Computed values

Boltzmann equation in the hybrid HSE06 predicts that orthorhombic PtCuSbS3 (#19) (temperature: 300) has a mean lattice thermal conductivity at 300 K by the Boltzmann equation in HSE06 of 3.68 W/(m K), a lattice thermal conductivity in its worst direction at 300 K by the Boltzmann equation in HSE06 of 2.66 W/(m K), a ratio of the best direction's lattice thermal conductivity to the worst's at 300 K by the Boltzmann equation in HSE06 of 2.08, a mean width of the phonons, as a share of their frequency, at 300 K by the Boltzmann equation in HSE06 of 1.41 % and a share of the lattice thermal conductivity that is tunnelling between modes at 300 K by the Boltzmann equation in HSE06 of 3.51 %.

Boltzmann equation in the hybrid HSE06 predicts that monoclinic WCaSr2O6 (#14) (temperature: 300) has a mean lattice thermal conductivity at 300 K by the Boltzmann equation in HSE06 of 2.60 W/(m K), a lattice thermal conductivity in its worst direction at 300 K by the Boltzmann equation in HSE06 of 2.42 W/(m K), a ratio of the best direction's lattice thermal conductivity to the worst's at 300 K by the Boltzmann equation in HSE06 of 1.16, a mean width of the phonons, as a share of their frequency, at 300 K by the Boltzmann equation in HSE06 of 3.41 % and a share of the lattice thermal conductivity that is tunnelling between modes at 300 K by the Boltzmann equation in HSE06 of 15.75 %.

Boltzmann equation in the hybrid HSE06 gives trigonal ZrGe2O6 (#162) (temperature: 300) a mean lattice thermal conductivity at 300 K by the Boltzmann equation in HSE06 of 16.95 W/(m K), a lattice thermal conductivity in its worst direction at 300 K by the Boltzmann equation in HSE06 of 15.54 W/(m K), a ratio of the best direction's lattice thermal conductivity to the worst's at 300 K by the Boltzmann equation in HSE06 of 1.14, a mean width of the phonons, as a share of their frequency, at 300 K by the Boltzmann equation in HSE06 of 1.21 % and a share of the lattice thermal conductivity that is tunnelling between modes at 300 K by the Boltzmann equation in HSE06 of 2.53 %.

Boltzmann equation in the hybrid HSE06 gives orthorhombic VPtO4 (#65) (temperature: 300) (remark: without scattering by spins) a mean lattice thermal conductivity at 300 K by the Boltzmann equation in HSE06 of 50.91 W/(m K), a lattice thermal conductivity in its worst direction at 300 K by the Boltzmann equation in HSE06 of 32.89 W/(m K) and a ratio of the best direction's lattice thermal conductivity to the worst's at 300 K by the Boltzmann equation in HSE06 of 2.53.

Boltzmann equation in the hybrid HSE06 gives rhombohedral TiMgBi2O6 (#146) (temperature: 300) a mean lattice thermal conductivity at 300 K by the Boltzmann equation in HSE06 of 2.33 W/(m K), a lattice thermal conductivity in its worst direction at 300 K by the Boltzmann equation in HSE06 of 2.21 W/(m K), a ratio of the best direction's lattice thermal conductivity to the worst's at 300 K by the Boltzmann equation in HSE06 of 1.08, a mean width of the phonons, as a share of their frequency, at 300 K by the Boltzmann equation in HSE06 of 5.91 % and a share of the lattice thermal conductivity that is tunnelling between modes at 300 K by the Boltzmann equation in HSE06 of 26.24 %.

Boltzmann equation in the hybrid HSE06+D3 gives Mg2Ga2S5 (P-3m1) (temperature: 300) a mean lattice thermal conductivity at 300 K by the Boltzmann equation in HSE06 of 11.53 W/(m K), a lattice thermal conductivity in its worst direction at 300 K by the Boltzmann equation in HSE06 of 2.20 W/(m K), a ratio of the best direction's lattice thermal conductivity to the worst's at 300 K by the Boltzmann equation in HSE06 of 7.38, a mean width of the phonons, as a share of their frequency, at 300 K by the Boltzmann equation in HSE06 of 1.26 % and a share of the lattice thermal conductivity that is tunnelling between modes at 300 K by the Boltzmann equation in HSE06 of 1.66 %.